compound, symmetry, method, result
β-SrCN2, -, r²SCAN, shear modulus of elasticity 13.0 GPa; modulus of elasticity 36.4 GPa; ν 0.40; crystallographic density D_x 3.08 g/cm3; bulk modulus of elasticity 59.4 GPa; A^U 8.7
Gd1 Na1 O4 Ti1, "P4/nmm, no. 129", r²SCAN, shear modulus of elasticity 56.8 GPa; modulus of elasticity 148 GPa; ν 0.30; crystallographic density D_x 5.53 g/cm3; bulk modulus of elasticity 125 GPa; A^U 0.55
Mg6 Pd1 Pt1, "R-3m, no. 166", r²SCAN, shear modulus of elasticity 28.9 GPa; modulus of elasticity 76.8 GPa; ν 0.33; crystallographic density D_x 5.26 g/cm3; bulk modulus of elasticity 74.8 GPa; A^U 5.9
La3 Mg1 N1, "Pm-3m, no. 221", PBEsol, shear modulus of elasticity 36 GPa; modulus of elasticity 90 GPa
C1 Ni1 Ru2 Y1, "P4/mmm, no. 123", r²SCAN, shear modulus of elasticity 99.9 GPa; modulus of elasticity 259 GPa; ν 0.29; crystallographic density D_x 8.86 g/cm3; bulk modulus of elasticity 207 GPa; A^U 0.13
La1 Rh1 S3, "Pnma, no. 62", r2SCAN+rVV10, shear modulus of elasticity 49 GPa; modulus of elasticity 127 GPa
Ca1 In1 Ni4, "F-43m, no. 216", r²SCAN, shear modulus of elasticity 56.2 GPa; modulus of elasticity 147 GPa; ν 0.31; crystallographic density D_x 7.62 g/cm3; bulk modulus of elasticity 126 GPa; A^U 0.12
B3 Co10 Fe1, "Fm-3m, no. 225", r²SCAN, shear modulus of elasticity 84.9 GPa; modulus of elasticity 226 GPa; ν 0.33; crystallographic density D_x 8.13 g/cm3; bulk modulus of elasticity 224 GPa; A^U 0.65
Ir6 Li1 Mn1, "Fm-3m, no. 225", r²SCAN, shear modulus of elasticity 143 GPa; modulus of elasticity 365 GPa
Na2LiTaNb2O6, Cmcm, r²SCAN, shear modulus of elasticity 112 GPa; modulus of elasticity 274 GPa
Eu1 K1 S2, "R-3m, no. 166", r2SCAN+rVV10, shear modulus of elasticity 25.4 GPa; modulus of elasticity 63.3 GPa; ν 0.25; crystallographic density D_x 3.94 g/cm3; bulk modulus of elasticity 41.5 GPa; A^U 0.64
H2 Mn3 O16 P4 Pb2, "P2_1/c, no. 14", r2SCAN+U, shear modulus of elasticity 27.8 GPa; modulus of elasticity 72.3 GPa; ν 0.30; crystallographic density D_x 4.77 g/cm3; bulk modulus of elasticity 55.7 GPa; A^U 1.5